Calculated properties

| compound | space group | case | method | remark | result |
|---|---|---|---|---|---|
| InGa2P2As | P3m1 | Se substituting for As (site 2 of 2), 1 in 6 | PBEsol | - | computed widest gap near the Fermi level 0.358 eV; computed gap between filled and empty levels 0.000 eV |
| 3R-MoSeS | R3m | - | r²SCAN+rVV10 | - | field gradient Vzz (Mo) -7.13 ×10²¹ V/m²; field gradient's asymmetry (Mo) 0.00; quadrupole coupling size (Mo) 3.79 MHz; highest NQR line (Mo) 1.14 MHz; field gradient Vzz (Se) -11.2 ×10²¹ V/m²; field gradient's asymmetry (Se) 0.00 |
| La3RhPt2In3 intermetallic | P-62m, no. 189 | - | r²SCAN | - | interband ε2 (3 eV) 12; interband ε2 (5 eV) 8.2 |
| P4_32_12 SiO2(100) on R3m MoS2(0001) | - | - | r²SCAN+rVV10 | - | shortest distance across 2.25 Å |
| Cs2(N3)Cl | P4/mbm, no. 127 | - | r²SCAN+rVV10 | - | hole mass (in the ab plane) 2.0 m_e |
| wurtzite aluminium nitride | P6_3mc, no. 186 | Y–Si defect pair (Y_{Al}–Si_{Al}) | PBE0 | - | transition level above valence band (+1/0) 5.61 eV; transition level above valence band (0/-1) 5.76 eV |
| ferroelectric orthorhombic hafnium dioxide | - | vacancy–Sr defect pair (V_{O}–Sr_{Hf}) | r²SCAN | the host may rearrange around Sr_Hf–v_O(+2) | metastable transition level above valence band (+2/+1) -0.38 eV |
| RbH2SeI | Pmma, no. 51 | - | PBEsol | - | hole mass (harmonic mean over directions) 0.890 m_e; shear modulus (Hill average) 3.15 GPa; Young's modulus (Hill average) 8.16 GPa; Poisson's ratio (Hill average) 0.293; longitudinal speed of sound in a polycrystal 1.867 km/s; transverse speed of sound in a polycrystal 1.010 km/s |
| hafnium platinum indium antimonide Hf2Pt2InSb | I-42d, no. 122 | electrons | HSE06 with spin–orbit coupling | - | Seebeck coefficient at 300 K (doping 1e+18 per cm³) -569 μV/K; Seebeck coefficient at 300 K (doping 1e+19 per cm³) -372 μV/K; Seebeck coefficient at 300 K (doping 1e+20 per cm³) -186 μV/K; Seebeck coefficient at 300 K (doping 1e+21 per cm³) -46 μV/K |
| C4H7K3O12P2 | P-1, no. 2 | - | r²SCAN+rVV10 | - | energy above hull 116 meV/atom; cohesive energy 4.75 eV/atom; density 2.12 g/cm³ |
| nickel niobium oxide NiNbO4 | I4_1md, no. 109 | (110) slab, film thickness 9.3 Å | HSE06 | - | surface electron affinity 7.1 eV |
| Ti4IrRh | P4/mmm | (101) surface, 11.6 Å film | optB88-vdW | doubtful: it includes the strain energy of another functional's geometry | surface energy 2.6 J/m² |
| V5O4(BO3)2 | P2_12_12, no. 18 | - | r²SCAN+U | - | elastic constant (C11) 312 GPa; elastic constant (C12) 99.3 GPa; elastic constant (C13) 112 GPa; elastic constant (C22) 248 GPa; elastic constant (C23) 69.9 GPa; elastic constant (C33) 249 GPa |
| ordered Cs3AuI1.5Br0.5 | C2, no. 5 | - | PBEsol | - | transverse speed of sound in a polycrystal 1.015 km/s; elastic Debye temperature 91.19 K |
| Fm-3m Al(100) on Pnma CoB(210) | - | - | r²SCAN+rVV10 | - | work of separation 3.41 J/m²; shortest distance across 2.20 Å; contact potential -1.13 eV |
| TaMnCo2 intermetallic | P4/mmm, no. 123 | ↑↑↓ | PBEsol | - | lattice constant a 3.653 Å; lattice constant c 3.573 Å; density 12.32 g/cm³; mean distance to the nearest neighbour 2.550 Å |
| calcium tungsten nitride Ca2WN3 | P-1, no. 2 | - | r²SCAN | - | energy above hull 99 meV/atom; cohesive energy 5.53 eV/atom; density 5.55 g/cm³; formation energy with spin-orbit coupling -1.109 eV/atom |
| Hf2Zr2C2SeS | P3m1 | 2 + 2 superlattice | r²SCAN | - | density 8.936 g/cm³; mean distance to the nearest neighbour 2.412 Å; lattice constant a 3.429 Å; lattice constant c 24.62 Å; mean distance from S to its 6 nearest neighbours 2.682 Å; mean distance from Se to its 6 nearest neighbours 2.773 Å |
| calcium indium oxide Ca7In3O2 | Cmmm, no. 65 | - | MACE-MPA-0 (machine-learned potential) | - | energy of formation -1.3 eV per atom |
| CaLaPd2Al4 intermetallic | Amm2, no. 38 | - | r²SCAN | - | bulk modulus 70 GPa |
| amorphous aluminum strontium oxide (Sr/(Al+Sr) = 0.3) | - | - | r²SCAN | a learned potential made the glass | static dielectric constant 9.659 |
| cesium rubidium neptunium bromide CsRb2NpBr8 | P2/m, no. 10 | - | r²SCAN+rVV10 | - | nearest neighbours (Np–Br) 2.75 Å; nearest neighbours (Br–Br) 2.99 Å; nearest neighbours (Rb–Br) 3.28 Å; nearest neighbours (Cs–Br) 3.75 Å |
| ScPtAl | Pnma | - | r²SCAN | - | percent change of axes for 1 percent of volume (a) 0.50; percent change of axes for 1 percent of volume (b) 0.24; percent change of axes for 1 percent of volume (c) 0.26 |
| TeSe | P1, no. 1 | - | r²SCAN | - | Frohlich binding (hole) 4 meV; Frohlich binding (electron) 2 meV |
| ordered Mg0.5Hg0.5SnP2 | I-4, no. 82 | - | MACE-MPA-0 (machine-learned potential) | - | bulk modulus 66 GPa |
| SrZnTi2O6 | C2/c | - | r²SCAN | - | electrons per atom (filled shells, Zn 3d) 9.9; band centre from the valence band top (filled shells, Zn 3d) -4.19 eV; electrons per atom (filled shells, Ti 3d) 2.0; band centre from the valence band top (filled shells, Ti 3d) -2.77 eV; electrons per atom (filled shells, O 2p) 5.0; band centre from the valence band top (filled shells, O 2p) -2.06 eV |
| manganese hafnium telluride Mn2HfTe4 | C2/m, no. 12 | - | HSE06 | - | computed least direct gap 0.36 eV |
| Ti6IrPt5 intermetallic | C2/m, no. 12 | - | r²SCAN | - | electrons per atom (filled shells, Ti 3d) 2.9; band centre from the Fermi level (filled shells, Ti 3d) -2.20 eV; electrons per atom (filled shells, Ir 5d) 8.0; band centre from the Fermi level (filled shells, Ir 5d) -3.25 eV; electrons per atom (filled shells, Pt 5d) 8.9; band centre from the Fermi level (filled shells, Pt 5d) -4.22 eV |
| Y2SiI2 | R-3m | - | r²SCAN+rVV10 shifted to the HSE06 gap | - | refractive index at long wavelengths 3.41; electronic permittivity 11.6; refractive index at 589 nm 2.26; birefringence at long wavelengths 0.885; birefringence at 589 nm 1.441; onset of direct absorption at 1 per μm 0.90 eV |
| Ni9AlGe2 | P4/mmm | - | r²SCAN | - | net moment 0.1 μB per atom |
| BaLaTi2S5 | P4/mmm | - | SevenNet-l3i5 (machine-learned potential) | - | bulk modulus 64 GPa |
| SrSbS2F | P-1, no. 2 | antisite S on the F sublattice (S_{F}), most favourable growth environment for this defect, position 2i, (x, y, z) = (0.0, 0.25, 1.0) | r²SCAN+rVV10 with HSE06 band edges | further charges may be stable | formation energy with Fermi level at valence band top (charge 0) 2.69 eV; formation energy with Fermi level at valence band top (charge -1) 4.08 eV |